At the a learned potential, harmonic, on a structure that the potential relaxed and DFT didn't level, V₂Mo₂Fe₂Si₅ (Ibam, orthorhombic) shows an upper edge divided by lower edge of the lowest-frequency gap in the phonon spectrum computed with a machine-learning force field (1 without a gap) of 1, a vibrational zero-point energy calculated with a machine learning force field of 49.9 meV atom⁻¹ and a vibrational entropy at 298 K from a machine-learning potential of 251 J/(mol K). According to r²SCAN+U, Ba2TiNbO6 (Fm-3m) has an energy above the convex hull of 0.0 meV atom⁻¹, a density of states at the Fermi level of 0.24 per eV per atom, a bare electronic specific heat coefficient γ of 5.5 mJ/(mol K²) and a density of 6.39 g cm⁻³. According to DFT (r2SCAN), Pu₂OCl₃ (C2/m, monoclinic) has an energy above the convex hull of 7 meV atom⁻¹, a cohesive energy of 4.91 eV/atom, a density of states at the Fermi level of 0.74 per eV per atom, a bare electronic specific heat coefficient γ of 10.44 mJ/(mol K²), a density of 6.90 g cm⁻³ and a SOC-corrected formation energy of -2.657 eV/atom. At the PBEsol+DMFT level, Ru₈Ag (I4/mmm, tetragonal) shows a Sommerfeld coefficient of 22.167 mJ/(mol K²). According to DFT (r2SCAN), Mg₂VNi₉ (P4/mmm, tetragonal) has an energy above the convex hull of 39 meV atom⁻¹, a cohesive energy of 4.28 eV/atom, a density of states at the Fermi level of 0.52 per eV per atom, a bare electronic specific heat coefficient γ of 14.8 mJ/(mol K²) and a density of 7.62 g cm⁻³. At the PET-MAD, harmonic, at constant volume, on a structure that the potential relaxed and DFT didn't level, Ti₃Cu₃Sb₄ (P-3m1, trigonal) shows a MLIP harmonic C_V(298 K) of 237 J/(mol K). At the PBEsol+DMFT level, A15 Nb₃Bi shows a Sommerfeld coefficient of 3.380 mJ/(mol K²). At the r²SCAN+U+rVV10 level, K₃Ag₂MnBr₉ (P-3m1, trigonal) shows an energy above the convex hull of 40 meV atom⁻¹, a density of states at the Fermi level of 0.26 per eV per atom, a bare electronic specific heat coefficient γ of 9.2 mJ/(mol K²) and a density of 4.12 g cm⁻³.